Calculated properties

We ran PBEsol+DMFT at 600 K with a fixed double counting on AlFe₄Y₂Si₃ in Amm2, #38 (double counting: fixed, bands: pbesol, kelvin: 600) and found that its magnetic ions' share of the states at the poorer edge of the gap by DMFT, taken as 0 if there is no gap or a wide band sets it is 0.00 %.